DFT results

Q: What does self-consistent phonons (a learned potential corrected by r²SCAN+rVV10, on DFT's structure as the potential relaxed it when warm) give for Li3YIn4 (space group R-3m) (temperature: 300)?
A: The lowest static phonon frequency in the supercell at 300 K (SCPH, r2SCAN-corrected potential) is -15 cm-1, the static ω of the softest cell-doubling phonon (T = 300 K, SCPH, r²SCAN-corrected ML potential) is -15 cm-1, the static frequency of the lowest-lying zone-centre optic mode at 300 K by SCPH with an interatomic potential corrected to the r2SCAN level is 59 cm-1, the anharmonicity measure σ including zero-point motion at 300 K from SCPH with an r2SCAN-corrected potential is 0.30, the SCPH atomic volume at 300 K using an r2SCAN-corrected potential is 21.62 Å³/atom and the degree of anharmonicity σ at 300 K from SCPH with a machine-learned potential corrected to r2SCAN, neglecting zero-point vibrations is 0.29.